Simulation summary

With r²SCAN, we obtain for YCaSeS (R3m, #160) a conventional cell volume (hexagonal axes, Z = 3) of 279.2 Å³.
With SevenNet-l3i5 (machine-learned potential), we obtain for PtCdCl6 (R-3, #148) a cell volume (hexagonal axes, Z = 3) of 563.1 Å³ and a volume per atom of 23.46 Å³.
With GGA-PBEsol, we obtain for NiCo2W (I-4m2, #119) a volume of the unit cell (Z = 2) of 90.83 Å³.
Calculations on 3R-WS2 (R3m) with PET-OMAD-S+D3(BJ) (machine-learned potential) yield a conventional cell volume (hexagonal axes) of 148.1 Å³, a number of formula units Z of 3 and a volume per atom of 16.45 Å³.
With GGA-PBE, we obtain for PtPdScLu (F-43m, #216) a volume of the conventional unit cell (16 atoms) of 307.4 Å³.
With r²SCAN+rVV10, we obtain for InMgF3 (C2/m, #12) a unit cell volume of 316.6 Å³ and a number of atoms in the cell of 20.
Calculations on Ru3Ba4O10 (Cmce, #64) with SCAN yield a unit cell volume of 1000 Å³, a number of atoms in the cell of 68 and a volume per atom of 14.71 Å³.
With SevenNet-0 (machine-learned potential), we obtain for Ti8Ir3Cu5 (P4mm) a volume of the conventional unit cell of 237.5 Å³, a number of atoms in the cell of 16 and a volume per atom of 14.85 Å³.
Calculations on IrMnK2O6 (Fm-3m, #225) with GGA-PBE yield a unit-cell volume of 466.0 Å³ and a number of atoms in the cell of 40.
Calculations on Cs3RbPb5PoC4O12F4 (R3m, #160) with PBE0 yield a unit-cell volume (hexagonal axes) of 1833 Å³, a number of atoms in the cell of 90 and a volume per atom of 20.37 Å³.
Calculations on Zn4Mg3Se7 (R3m, #160) with GGA-PBEsol yield a volume of the unit cell (hexagonal axes) of 1004 Å³ and a number of atoms in the cell of 42.
Calculations on In12AlP13 (R3) with HSE yield a volume of the unit cell (hexagonal axes, Z = 3) of 1966 Å³ and a volume per atom of 25.21 Å³.
With WC, we obtain for hafnium(IV) sulfide (HfS2) (Fd-3m, #227) a cell volume V (Z = 16) of 1069 Å³.
Calculations on AgRb2P (Cmcm, #63) with PET-OMAD-S (machine-learned potential) yield a unit cell volume (Z = 4) of 481.9 Å³.
Calculations on CsCl-type LaHg (Pm-3m) with AM05 yield a cell volume V of 56.24 Å³ and a number of formula units Z of 1.
With GGA-PBE, we obtain for GdNaO2 (I41/amd, #141) a unit-cell volume of 232.7 Å³ and a number of atoms in the cell of 16.
With GGA-PBEsol, we obtain for Ga2MgSe2Te2 (C2, #5) a unit cell volume of 394.8 Å³ and a number of formula units Z of 2.
Calculations on C18H12 (C2/c, #15) with PET-MAD-S 1.6+D3(BJ) (machine-learned potential) yield a unit cell volume of 1124 Å³, a number of atoms in the cell of 120 and a volume per atom of 9.365 Å³.
Calculations on Sn2CaBaO6 (P4/mmm, #123) with MACE-MPA-0+D3(BJ) (machine-learned potential) yield a volume of the unit cell of 137.8 Å³ and a number of formula units Z of 1.
With BEEF-vdW, we obtain for Au2PdNi3Ta2 (C222, #21) a cell volume V (16 atoms) of 238.2 Å³.
With r²SCAN, we obtain for GaRh3LaGe (P-6m2, #187) a volume of the conventional unit cell of 104.8 Å³ and a number of atoms in the cell of 6.
Calculations on Ti2VWN2 (P4mm) with r²SCAN+SOC yield a unit cell volume (Z = 1) of 72.58 Å³.
Calculations on beta-gallium sesquioxide (C2/m, #12) with PBE+D3 yield a unit-cell volume (Z = 4) of 215.2 Å³.
Calculations on L12 Pd3Sc with r²SCAN yield a unit cell volume (Z = 1) of 62.76 Å³.